Computed values

* C$_{8}$H$_{17}$N$_{3}$O$_{4}$ (space group P2$_{1}$, #4): r2SCAN+rVV10 cell volume V 531.2 Å³, number of atoms in the cell 64, volume per atom 8.300 Å³